Calculations on the (111) surface of Li3TaTe4 [P-43m, #215] with r²SCAN+rVV10 (remark: may be polar) yield a γ_surf of 0.39 J m-2.
Calculations on the (100) surface of Co2PtNi8 [C2/m, #12] (18.4 Å thick layer) with DFT (r2SCAN) yield a γ_surf of 2.75 J m-2.